Simulation summary

* intermetallic In$_{7}$Ga$_{2}$Sn$_{2}$ (C2/m): DFT (r2SCAN) In 5s PDOS per atom integrated over occupied states 1.3, DOS-weighted average of E − E$_{F}$ over occupied In 5s states -4.62 eV, In 5p PDOS per atom integrated over occupied states 1.7, DOS-weighted average of E − E$_{F}$ over occupied In 5p states -3.68 eV, Ga 4s PDOS per atom integrated over occupied states 1.4, DOS-weighted average of E − E$_{F}$ over occupied Ga 4s states -5.28 eV